Within HSE06, a Si antisite on the Se site in SiSe2 [No. 122] is found to have a transition level ε(2−/1−) measured from the VBM of 3.08 eV and a transition level ε(2−/1−) measured down from the CBM of 0.19 eV.